Computed values

* tetragonal Au3SiSr [P4/nmm]: DFT-r2SCAN (remark: metallic, and in good metals electrons carry most of the heat) bulk over shear modulus 3.29, longitudinal sound speed 3.37 km/s, transverse sound speed 1.57 km/s, mean sound speed 1.77 km/s, Debye temperature 189 K, minimum lattice thermal conductivity 0.47 W/(m K)
* monoclinic Ba3Ga10GeO20 [C2/m]: DFT-r2SCAN bulk over shear modulus 2.24, longitudinal sound speed 5.94 km/s, transverse sound speed 3.14 km/s, mean sound speed 3.52 km/s, Debye temperature 442 K, minimum lattice thermal conductivity 1.2 W/(m K)
* orthorhombic As4Eu3Pd4 [Pmmm]: DFT-r2SCAN (remark: metallic, and in good metals electrons carry most of the heat) bulk over shear modulus 2.23, longitudinal sound speed 4.10 km/s, transverse sound speed 2.17 km/s, mean sound speed 2.43 km/s, Debye temperature 263 K, minimum lattice thermal conductivity 0.62 W/(m K)
* hexagonal AlInPt2Ti2 [P-6m2]: DFT-r2SCAN (remark: metallic, and in good metals electrons carry most of the heat) bulk over shear modulus 3.09, longitudinal sound speed 4.64 km/s, transverse sound speed 2.21 km/s, mean sound speed 2.48 km/s, Debye temperature 291 K, minimum lattice thermal conductivity 0.78 W/(m K)